First-principles data

Formula; Functional; Work of separation (WoS) [J m-2]; d_min (film–substrate) [Å]; Interfacial dipole [eV]
cubic CdS(110) on top of SnSe(010) (Cmcm), fit 2; r2SCAN+rVV10; 0.368; 2.93; 0.701
cubic GeTe(110) on top of t-HfO₂(100); r2SCAN+rVV10; 0.719; 1.89; 1.35